Computed values

CTe2 (carbon ditelluride) (P42/mnm) by vdW-DF-cx -> theoretical smallest direct gap 1.460 eV